First-principles data

r²SCAN predicts that Ag2BiMnS4 (space group Pmn21) has a single-crystal elastic constant C44 of 6.4 GPa, a single-crystal elastic constant C55 of 7.2 GPa and a single-crystal elastic constant C66 of 7.5 GPa.
r²SCAN predicts that orthorhombic CsIOF₄ (space group Pnma) has a single-crystal elastic constant C11 of 16.3 GPa, a single-crystal elastic constant C12 of 9.8 GPa, a single-crystal elastic constant C13 of 9.0 GPa, a single-crystal elastic constant C22 of 22.0 GPa, a single-crystal elastic constant C23 of 9.1 GPa and a single-crystal elastic constant C33 of 29.6 GPa.
r²SCAN gives hexagonal La₃AuSiS₇ (space group P6₃) a single-crystal elastic constant C11 of 114 GPa, a single-crystal elastic constant C12 of 40.4 GPa, a single-crystal elastic constant C13 of 46.3 GPa, a single-crystal elastic constant C33 of 116 GPa and a single-crystal elastic constant C44 of 32.9 GPa.
r²SCAN predicts that PdRh2Te4 (space group C2/m) has a single-crystal elastic constant C11 of 103 GPa, a single-crystal elastic constant C12 of 56.9 GPa, a single-crystal elastic constant C13 of 52.8 GPa, a single-crystal elastic constant C22 of 148 GPa, a single-crystal elastic constant C23 of 75.6 GPa and a single-crystal elastic constant C33 of 122 GPa.
r²SCAN predicts that rhombohedral Sc₄Ru₃Ga intermetallic (space group R3̄m) has a single-crystal elastic constant C11 of 201 GPa, a single-crystal elastic constant C12 of 110 GPa, a single-crystal elastic constant C13 of 93.8 GPa, a single-crystal elastic constant C33 of 218 GPa, a single-crystal elastic constant C44 of 57.2 GPa and a single-crystal elastic constant C14 of -10.6 GPa.
r²SCAN predicts that orthorhombic Ni₅Ge₃ (nickel germanide) (space group Cmmm) has a single-crystal elastic constant C44 of 45.7 GPa, a single-crystal elastic constant C55 of 59.0 GPa and a single-crystal elastic constant C66 of 62.0 GPa.
r²SCAN predicts that orthorhombic ordered SrGe₀.₇₅Si₀.₂₅ (space group Pmm2) has a single-crystal elastic constant C11 of 83.1 GPa, a single-crystal elastic constant C12 of 25.3 GPa, a single-crystal elastic constant C13 of 20.6 GPa, a single-crystal elastic constant C22 of 89.3 GPa, a single-crystal elastic constant C23 of 25.7 GPa and a single-crystal elastic constant C33 of 75.8 GPa.
r²SCAN gives tetragonal WPt₆In intermetallic (space group P4/mmm) a single-crystal elastic constant C11 of 352 GPa, a single-crystal elastic constant C12 of 198 GPa, a single-crystal elastic constant C13 of 193 GPa, a single-crystal elastic constant C33 of 336 GPa, a single-crystal elastic constant C44 of 85.4 GPa and a single-crystal elastic constant C66 of 114 GPa.
r²SCAN gives tetragonal Sr₂Rh₄InGe₃ (strontium rhodium indium germanide) (space group P4̄m2) a single-crystal elastic constant C11 of 156 GPa, a single-crystal elastic constant C12 of 84.5 GPa, a single-crystal elastic constant C13 of 96.6 GPa, a single-crystal elastic constant C33 of 152 GPa, a single-crystal elastic constant C44 of 43.5 GPa and a single-crystal elastic constant C66 of 50.0 GPa.
r²SCAN gives monoclinic Ag₂Zn₃Al₇ intermetallic (space group P2/m) a single-crystal elastic constant C46 of 5.6 GPa.
r²SCAN predicts that orthorhombic Sc₃NiIr₂ intermetallic (space group Cmmm) has a single-crystal elastic constant C44 of 71.5 GPa, a single-crystal elastic constant C55 of 72.0 GPa and a single-crystal elastic constant C66 of 16.0 GPa.
r²SCAN gives hexagonal Pd₆AlSn₂ intermetallic (space group P6̄2m) a single-crystal elastic constant C11 of 216 GPa, a single-crystal elastic constant C12 of 128 GPa, a single-crystal elastic constant C13 of 139 GPa, a single-crystal elastic constant C33 of 134 GPa and a single-crystal elastic constant C44 of 62.1 GPa.